{"compound": "RbNaRe2O8", "space_group": "C2/m", "method": "r2SCAN meta-GGA", "energy above hull [meV/atom]": 41, "cohesive energy [eV/atom]": 5.28, "density [g/cm³]": 4.93, "formation energy with spin-orbit coupling [eV/atom]": -1.965}
{"compound": "Pd3AgZn4", "space_group": "Pmmm, orthorhombic", "method": "r2SCAN meta-GGA", "absorption of a small sphere in water (400 to 700 nm) [μm²/μm³]": 34, "absorption of a small sphere in water (700 to 1350 nm) [μm²/μm³]": 2.4}
{"compound": "Ag2MgInS4", "space_group": "I-4, tetragonal", "method": "r2SCAN meta-GGA", "plasma frequency [eV]": 1.85, "rms Fermi velocity [×10⁵ m/s]": 1.85, "resistivity times mean free path [×10⁻¹⁶ Ω m²]": 29.9, "lowest plasma frequency [eV]": 1.83, "highest plasma frequency [eV]": 1.91, "resistivity times mean free path along best axis [×10⁻¹⁶ Ω m²]": 28.5}
{"compound": "ZnAlPSe", "space_group": "R3m, rhombohedral", "method": "r²SCAN+rVV10", "shear modulus [GPa]": 41, "Young's modulus [GPa]": 104}
{"compound": "Sc3Bi2S", "space_group": "Immm, orthorhombic", "method": "r2SCAN meta-GGA", "volume [Å³ per atom]": 23.9}
{"compound": "YAu2Ge2", "space_group": "I4/mmm, tetragonal", "system": "at 3 GPa", "method": "DFT-LDA", "volume [Å³ per atom]": 18.4}
{"compound": "Cs2CuPuI6", "space_group": "C2/m, monoclinic", "method": "r²SCAN+U", "electrons per atom (filled shells, Cs 5p)": 6.0, "band centre from the valence band top (filled shells, Cs 5p) [eV]": -8.26, "electrons per atom (filled shells, Cu 3d)": 9.9, "band centre from the valence band top (filled shells, Cu 3d) [eV]": -0.86, "electrons per atom (filled shells, Pu 6d)": 2.1, "electrons per atom (filled shells, Pu 5f)": 5.3}
{"compound": "Tutton salt Cs2Mn(SeO4)2·6H2O", "method": "r²SCAN+U", "electron mass (at 2° from [10−1]) [m_e]": 0.58, "electron mass (at 24° from [101]) [m_e]": 0.60, "electron mass (along b) [m_e]": 0.62}